Simulation summary

Calculations on magnesium at the aluminum position (MgAl) in cubic TiCu2Al (Fm-3m, #225) (1 in 8) with r2SCAN+SOC (remark: doubtful: it includes the strain energy of another functional's geometry) yield a substitution energy E_sub of 0.95 eV.
With r²SCAN, we obtain for antimony at the bismuth position (SbBi) in orthorhombic Cs4Au2AsBi (Amm2, #38) (1 in 4) a substitution energy E_sub of -0.36 eV.
With GGA-PBEsol, we obtain for yttrium at the scandium position (YSc) in monoclinic ScInTe3 (Cc, #9) (1 in 6) (remark: doubtful: it includes the strain energy of another functional's geometry) a substitution energy E_sub of -0.37 eV.
With r²SCAN, we obtain for O substituting for N (next to 1 Al and 3 Ga) in InGa3Al2N6 (P31m) (1 in 18) a substitution energy E_sub of -0.73 eV.
With SevenNet-l3i5 (machine-learned potential), we obtain for germanium at the ruthenium position (GeRu) in orthorhombic RuB2 (1 in 8) a substitution energy E_sub of 1.64 eV.
With optB88-vdW, we obtain for rubidium at the barium position (RbBa) in orthorhombic BaSnO3 (Imma, #74) (1 in 6) (remark: doubtful: it includes the strain energy of another functional's geometry) a substitution energy E_sub of 4.66 eV.
Calculations on bismuth at the arsenic position (BiAs) in tetragonal CaPd2PAs (I4mm, #107) (1 in 9) with MS1 (remark: doubtful: it includes the strain energy of another functional's geometry) yield a substitution energy E_sub of 1.04 eV.
Calculations on selenium at the ruthenium position (SeRu) in rhombohedral Ba2LaRuO6 (R-3, #148) (1 in 4) with r²SCAN (remark: not the ground state) yield a substitution energy E_sub of 2.10 eV.
With GGA-PBEsol, we obtain for manganese at the titanium position (MnTi) in tetragonal TiS2 (I41/amd, #141) (1 in 8) a substitution energy E_sub of 2.48 eV.
Calculations on titanium at the chromium position (TiCr) (site 2 of 2) in rhombohedral Cr2AlC (R3m, #160) (1 in 14) with r²SCAN yield a substitution energy E_sub of -1.40 eV.
Calculations on phosphorus at the oxygen position (PO) (2-fold site) in orthorhombic GdSeO3Cl (Pnma, #62) (1 in 12) with HSE yield a substitution energy E_sub of 4.92 eV.
With PET-MAD-S 1.6 (machine-learned potential), we obtain for zirconium at the titanium position (ZrTi) in cubic Ti4Co7Ge6 (Im-3m, #229) (1 in 8) a substitution energy E_sub of -0.37 eV.
With GGA-PBEsol, we obtain for indium at the gallium position (InGa) in beta-CoGa (1 in 16) a substitution energy E_sub of 1.32 eV.
With WC, we obtain for selenium at the sulfur position (SeS) (site 1 of 2) in hexagonal KS (P-62m, #189) (1 in 18) (remark: doubtful: it includes the strain energy of another functional's geometry) a substitution energy E_sub of 0.12 eV.
Calculations on palladium at the platinum position (PdPt) in cubic NaPt3O4 (Pm-3n, #223) (1 in 12) with r2SCAN+rVV10 yield a substitution energy E_sub of -0.04 eV.
With MACE-MPA-0 (machine-learned potential), we obtain for arsenic at the phosphorus position (AsP) in rhombohedral Sn3PO4F3 (R3, #146) (1 in 4) a substitution energy E_sub of 3.75 eV.
Calculations on iron at the iridium position (FeIr) in orthorhombic Nb2Ir2GaBi (Fdd2, #43) (1 in 8) with DFT-LDA (remark: doubtful: it includes the strain energy of another functional's geometry) yield a substitution energy E_sub of 1.17 eV.
Calculations on scandium at the molybdenum position (ScMo) (next to 5 Se and 1 Te) in triclinic NbMo3Se7Te (P1, #1) (1 in 6) with rev-vdW-DF2 (remark: doubtful: it includes the strain energy of another functional's geometry) yield a substitution energy E_sub of -0.69 eV.
Calculations on indium at the tungsten position (InW) (site 1 of 2) in orthorhombic SnW2MoS8 (Pmm2, #25) (1 in 4) with DFT-LDA (remark: doubtful: it includes the strain energy of another functional's geometry) yield a substitution energy E_sub of 4.10 eV.
Calculations on boron at the carbon position (BC) (next to 3 Hf and 3 Nb) in rhombohedral HfTaNb2C4 (R3m, #160) (1 in 16) with SevenNet-0 (machine-learned potential) yield a substitution energy E_sub of 0.47 eV.
With PET-OMAD-S (machine-learned potential), we obtain for molybdenum at the vanadium position (Mo_V) (site 2 of 2) in hexagonal Laves phase ZrV2 (1 in 24) a substitution energy E_sub of -0.40 eV.
Calculations on tellurium at the selenium position (TeSe) in tetragonal ordered In0.5Al0.5Se (I4/mcm, #140) (1 in 16) with GGA-PBEsol yield a substitution energy E_sub of 0.77 eV.
Calculations on Sn substituting for Al in InAlTe3 (R3m) (1 in 7) with rVV10 yield a substitution energy E_sub of 0.06 eV.
Calculations on oxygen at the nitrogen position (ON) (site 3 of 3) in tetragonal Ti2Nb2CN3 (P4mm, #99) (1 in 12) with HSE yield a substitution energy E_sub of -1.05 eV.
Calculations on P substituting for Te (site 2 of 3) in Cd5ZnSe3Te3 (P3m1) (1 in 9) with r2SCAN+D4 yield a substitution energy E_sub of 1.63 eV.
With GGA-PBEsol, we obtain for calcium at the magnesium position (CaMg) in monoclinic Rb2MgZn2Se4 (C2/m, #12) (1 in 4) a substitution energy E_sub of -1.51 eV.
Calculations on aluminum at the germanium position (AlGe) (site 3 of 7) in monoclinic Sn3Ge7Si2 (Cm, #8) (1 in 21) with r2SCAN+rVV10 (remark: doubtful: it includes the strain energy of another functional's geometry) yield a substitution energy E_sub of 0.20 eV.
Calculations on sodium at the rubidium position (NaRb) in orthorhombic Rb2CdFCl3 (Immm, #71) (1 in 10) with GGA-PBEsol yield a substitution energy E_sub of 0.72 eV.
Calculations on arsenic at the sulfur position (AsS) (site 1 of 6) in monoclinic TaMoS3Te (Pm, #6) (1 in 12) with optB88-vdW (remark: doubtful: it includes the strain energy of another functional's geometry) yield a substitution energy E_sub of 1.88 eV.
Calculations on Na substituting for Ni in Ni2In3 (P-3m1) (1 in 12) with r²SCAN yield a substitution energy E_sub of 1.57 eV.
With PET-MAD-S 1.6 (machine-learned potential), we obtain for Se substituting for Sb (site 3 of 3) in InGa4As2Sb3 (R3m) (1 in 9) a substitution energy E_sub of -0.30 eV.
Calculations on tellurium at the arsenic position (TeAs) (next to 4 In) in triclinic In4Ga3As3Sb4 (P1, #1) (1 in 6) with r²SCAN (remark: doubtful) yield a substitution energy E_sub of 0.38 eV.